Calculated properties

Holes in Ge3Te2Se (space group #164) was studied in HSE06 + SOC, where its peak thermoelectric power factor per relaxation time at 900 K equals 190 ×10¹⁰ W/(m K² s). Within HSE06 + SOC, holes in MgZnO2 (space group Pmc21) is found to have a peak thermoelectric power factor per relaxation time at 300 K of 18 ×10¹⁰ W/(m K² s), a peak thermoelectric power factor per relaxation time at 600 K of 38 ×10¹⁰ W/(m K² s) and a peak thermoelectric power factor per relaxation time at 900 K of 52 ×10¹⁰ W/(m K² s). Within HSE06 + SOC, holes in KLiBeF4 (space group P63) (remark: The holes are so heavy that they may hop rather than move in bands, which the calculation assumes) is found to have a peak thermoelectric power factor per relaxation time at 300 K of 12 ×10¹⁰ W/(m K² s). Holes in NbIrSi (space group #62) was studied in r²SCAN + SOC (remark: The undoped crystal's own electrons and holes change the coefficient by 10 μV/K or more up to 10²¹ per cm³ at 300 K, up to 10²¹ at 600 K and up to 10²¹ at 900 K, and the second set's often at heavier doping and lower temperature too. Those values, of which some even have their sign reversed, hang on the overlap, and on giving electrons and holes the same relaxation time. HSE06 gives these bands no gap), where its peak thermoelectric power factor per relaxation time at 600 K equals 0.0070 ×10¹⁰ W/(m K² s) and its peak thermoelectric power factor per relaxation time at 900 K equals 0.10 ×10¹⁰ W/(m K² s). Within HSE06 + SOC, free carriers (electrons) in half-Heusler LiInSn is found to have a maximum power factor divided by relaxation time at 900 K with a Seebeck coefficient magnitude of at least 100 μV/K of 110 ×10¹⁰ W/(m K² s). Holes in leiteite zinc metaarsenite was studied in HSE06 + SOC, where its peak thermoelectric power factor per relaxation time at 300 K equals 13 ×10¹⁰ W/(m K² s), its peak thermoelectric power factor per relaxation time at 600 K equals 24 ×10¹⁰ W/(m K² s) and its peak thermoelectric power factor per relaxation time at 900 K equals 33 ×10¹⁰ W/(m K² s). Within HSE06 + SOC, electrons in Nb2NiRuSn2 (space group I-42d) is found to have a peak thermoelectric power factor per relaxation time at 300 K of 6.6 ×10¹⁰ W/(m K² s), a peak thermoelectric power factor per relaxation time at 600 K of 18 ×10¹⁰ W/(m K² s) and a peak thermoelectric power factor per relaxation time at 900 K of 33 ×10¹⁰ W/(m K² s). Within HSE06 + SOC, holes in barium diuranate (space group #141) (remark: The holes are so heavy that they may hop rather than move in bands, which the calculation assumes) is found to have a peak thermoelectric power factor per relaxation time at 300 K of 9.8 ×10¹⁰ W/(m K² s), a peak thermoelectric power factor per relaxation time at 600 K of 9.9 ×10¹⁰ W/(m K² s) and a peak thermoelectric power factor per relaxation time at 900 K of 9.2 ×10¹⁰ W/(m K² s). Holes in strontium arsenate (space group #166) was studied in r²SCAN + SOC, where its peak thermoelectric power factor per relaxation time at 300 K equals 16 ×10¹⁰ W/(m K² s), its peak thermoelectric power factor per relaxation time at 600 K equals 26 ×10¹⁰ W/(m K² s) and its peak thermoelectric power factor per relaxation time at 900 K equals 28 ×10¹⁰ W/(m K² s). Within HSE06 + SOC, free carriers (electrons) in Cs2SnAs2 (space group #72) is found to have a peak thermoelectric power factor per relaxation time at 300 K of 26 ×10¹⁰ W/(m K² s), a peak thermoelectric power factor per relaxation time at 600 K of 51 ×10¹⁰ W/(m K² s) and a peak thermoelectric power factor per relaxation time at 900 K of 65 ×10¹⁰ W/(m K² s). Within HSE06 hybrid DFT, holes in cubic perovskite praseodymium aluminate is found to have a peak thermoelectric power factor per relaxation time at 300 K of 15 ×10¹⁰ W/(m K² s), a peak thermoelectric power factor per relaxation time at 600 K of 46 ×10¹⁰ W/(m K² s) and a peak thermoelectric power factor per relaxation time at 900 K of 79 ×10¹⁰ W/(m K² s). Within HSE06 + SOC, free carriers (electrons) in Sr2ZnPN (space group #11) is found to have a peak thermoelectric power factor per relaxation time at 300 K of 14 ×10¹⁰ W/(m K² s), a peak thermoelectric power factor per relaxation time at 600 K of 31 ×10¹⁰ W/(m K² s) and a peak thermoelectric power factor per relaxation time at 900 K of 45 ×10¹⁰ W/(m K² s).